Computed values

Calculations on Ca3SbP (space group Pnma) with HSE06 yield a total spin moment per formula unit of 0.00 μB.